NbSe2Cl2 (#12) by r2SCAN+rVV10 → unit cell volume 467.6 Å³, number of formula units Z 4, volume per atom 23.38 Å³